Calculated properties

La₄Cu₂Sn₅ in C2/m
functional: r2SCAN
real part of the dielectric function at 633 nm: 3.5
imaginary dielectric function ε_2(633 nm): 23

Rh₅CuZn₂B₂ in P4/mbm
functional: r2SCAN
real part of the dielectric function at 633 nm: -2.1
imaginary dielectric function ε_2(633 nm): 17

Ca₂Pd₄Sn₃ in Cmce
functional: r2SCAN
real part of the dielectric function at 633 nm: -8.9
imaginary dielectric function ε_2(633 nm): 10

Mg₂Ga in Pnma
functional: r2SCAN
real part of the dielectric function at 633 nm: -24
imaginary dielectric function ε_2(633 nm): 44

Li₂Tl in Cmcm
functional: r2SCAN
real part of the dielectric function at 633 nm: -6.8
imaginary dielectric function ε_2(633 nm): 12

Sc₃MgAl₂ in P4/mmm
functional: r2SCAN
real part of the dielectric function at 633 nm: -3.5
imaginary dielectric function ε_2(633 nm): 25

CaZn3Si2 in C2/m
functional: r2SCAN
real part of the dielectric function at 633 nm: 11
imaginary dielectric function ε_2(633 nm): 25

Ba₂Sb₃ in Immm
functional: r²SCAN+rVV10
real part of the dielectric function at 633 nm: 2.9
imaginary dielectric function ε_2(633 nm): 12

VNiAl₂ in P4/mmm
functional: r2SCAN
real part of the dielectric function at 633 nm: 6.3
imaginary dielectric function ε_2(633 nm): 16

BaCaGaGeN in P2₁/m
functional: r2SCAN
real part of the dielectric function at 633 nm: 11
imaginary dielectric function ε_2(633 nm): 8.4

Sr₂IrCuAl₄ in Amm2
functional: r2SCAN
real part of the dielectric function at 633 nm: -5.6
imaginary dielectric function ε_2(633 nm): 11

AuRhSe₄ in P2/m
functional: r2SCAN
real part of the dielectric function at 633 nm: 11
imaginary dielectric function ε_2(633 nm): 21